Crystal	Symmetry	Theory	Remark	Result
BaAcAsTe	R3m, rhombohedral	r²SCAN+rVV10	-	computed bandgap energy 1.13 eV
Li₃Nb₁₂O₃₁ (lithium niobium oxide)	Pm, monoclinic	r²SCAN	-	ΔHf -2.79 eV atom⁻¹
CoIrF₆ (cobalt iridium fluoride)	R-3, rhombohedral	r²SCAN+U and HSE06	-	highest polar longitudinal optical phonon frequency 648 cm⁻¹
B₃GaP₄	P3m1, trigonal	GGA-PBEsol	without LO-TO splitting	highest-frequency Γ mode without LO–TO splitting 750 cm⁻¹
hexagonal Sc₂O₂S(0001)/cubic NaBr(100) junction	-	r²SCAN+rVV10 with HSE06 band edges	-	ΔEv (Sc₂O₂S relative to NaBr) 0.930 eV; ΔEc (Sc₂O₂S relative to NaBr) -1.16 eV
Nb₂RuB₂ (niobium ruthenium boride)	P4/mnc, tetragonal	r²SCAN	-	ρλ along the worst axis 16.7 ×10⁻¹⁶ Ω m²
Na₂ZrSnSe₄ (sodium zirconium tin selenide)	P2/m, monoclinic	r²SCAN+rVV10	-	number of electrons in occupied 4d states per Zr atom 2.6; number of electrons in occupied 5s states per Sn atom 1.8; Sn 5s-band center vs. EF (occupied states) -5.90 eV; number of electrons in occupied 5p states per Sn atom 1.7; number of electrons in occupied 4p states per Se atom 4.8; Se 4p-band center vs. EF (occupied states) -3.38 eV
Li₃Tl(NO₃)₄	R32, rhombohedral	r²SCAN	-	splitting of the top two valence bands 0.05 eV
Sm₃Cu₃Sb₄ (samarium copper antimonide)	I-43d, cubic	r²SCAN	4f levels left out	energy above hull (E_hull) 0.0 meV atom⁻¹; crystallographic density Dx 8.31 g/cm³; E_form (SOC) -0.878 eV atom⁻¹
ordered Hg₀.₂₅Cd₀.₇₅Te	P-43m, cubic	r²SCAN + SOC	The undoped crystal's own electrons and holes change the coefficient by 10 μV/K or more up to 10¹⁸ per cm³ at 600 K and up to 10¹⁹ at 900 K, and the second set's often at heavier doping and lower temperature too. Those values, of which some even have their sign reversed, hang on the gap, and on giving electrons and holes the same relaxation time. r2SCAN usually makes a gap too narrow. HSE06 gives these bands a gap of 0.82 eV	relaxation-time-normalized electrical conductivity of the undoped crystal at 300 K 9.3e-05 ×10¹⁸ per Ω m s; relaxation-time-normalized electrical conductivity of the undoped crystal at 600 K 0.028 ×10¹⁸ per Ω m s; relaxation-time-normalized electrical conductivity of the undoped crystal at 900 K 0.22 ×10¹⁸ per Ω m s
C₁₇H₉ClN₂O₂	P-1, triclinic	r²SCAN+rVV10	-	CBM effective mass 8.90 m₀
ScMg₂Au intermetallic	F-43m, cubic	r²SCAN	-	Fermi-level DOS projected onto Sc 3d orbitals (per eV per Sc atom) 1.08; Fermi-level DOS projected onto Au 5d orbitals (per eV per Au atom) 0.051